Crystal & Symmetry & System & Theory & Phononic part of the thermal conductivity [W/m-K] & Isotopically pure lattice thermal conductivity [W/m-K] & Lattice thermal conductivity at a grain size of 100 nm [W/m-K] & Lattice thermal diffusivity α_L [mm²/s] & Constant-volume volumetric heat capacity ρc_v [MJ/(m³ K)] & Heat-capacity-weighted anharmonic phonon linewidth as a percentage of frequency \\
\hline
FeIn2Se4 & I-42m & at 300 K & r2SCAN+rVV10 & 5.3 & 5.4 & 3.0 & 3.6 & 1.45 & 1.1 \\